{"compound": "Ni on top of β-Ga2O3 (001)", "method": "r²SCAN", "interface energy [J/m²]": 2.07}
{"compound": "Al on top of CdZnTe2 (001)", "method": "r²SCAN", "interface energy [J/m²]": 0.82}
{"compound": "HfGe2 on top of InAlAs2 (001)", "method": "r²SCAN", "interface energy [J/m²]": -0.156}
{"compound": "W on top of In2AsP (001)", "method": "r²SCAN", "interface energy [J/m²]": 1.43}
{"compound": "TiIr on top of 6H-SiC (000-1)", "method": "r²SCAN", "interface energy [J/m²]": 1.41}
{"compound": "Re on top of Ga2AsP (001)", "method": "r²SCAN", "interface energy [J/m²]": 1.47}
{"compound": "HfC on top of InGaAs2 (001)", "method": "r²SCAN", "interface energy [J/m²]": 0.604}
{"compound": "CoSn2 on top of InAs (100)", "method": "r²SCAN", "interface energy [J/m²]": 0.55}
{"compound": "Sc5Si3 on top of Si (110), with Sb segregated at the interface", "method": "r²SCAN", "interface energy [J/m²]": 0.72}
{"compound": "Sc3RuC4 on top of AlGaN2 (10-10)", "method": "r²SCAN", "interface energy [J/m²]": 1.03}
{"compound": "PtGe on β-Ga2O3(-201)", "method": "r²SCAN", "interface energy [J/m²]": 1.31}
{"compound": "TiSi2 on GaSb(110)", "method": "r²SCAN", "interface energy [J/m²]": 1.28}